Computed values

[r²SCAN+rVV10] P63/m Si3N4(0001) on Fm-3m Mg2Ge(111): ideal work of separation (W_sep) = 2.56 J/m², closest atomic contact across the interface = 2.16 Å, interface dipole = 1.69 eV